At the DFT (r2SCAN) level, Hf6GaBi2 (space group P-62m) shows a superconducting Tc (mu* = 0.10) of 0.00 K and a superconducting Tc (mu* = 0.16) of 0.00 K.
At the PBEsol + spin-orbit coupling level, CaTaIr2Al (space group I-4m2) shows a superconducting Tc (mu* = 0.10) of 0.23 K and a superconducting Tc (mu* = 0.16) of 0.00 K.
According to PBEsol + spin-orbit coupling, Li2IrSi3 (space group P63/mmc) has a superconducting Tc (mu* = 0.10) of 3.0 K and a superconducting Tc (mu* = 0.16) of 0.87 K.
According to DFT (r2SCAN), YPdSn (space group P-62m) has a superconducting Tc (mu* = 0.10) of 0.00 K and a superconducting Tc (mu* = 0.16) of 0.00 K.